First-principles data

MoWZrO8 in No. 156 by r2SCAN+rVV10 => geometric thickness of one layer (without vdW radii) 6.93 Å, lattice strain on going from bulk to free-standing monolayer -0.5 %, interlayer distance in the bulk crystal 5.48 Å, shortest interlayer contact 3.10 Å
Sr2P in No. 166 by r2SCAN+rVV10 => geometric thickness of one layer (without vdW radii) 3.14 Å, lattice strain on going from bulk to free-standing monolayer -0.7 %, interlayer distance in the bulk crystal 7.06 Å, shortest interlayer contact 4.74 Å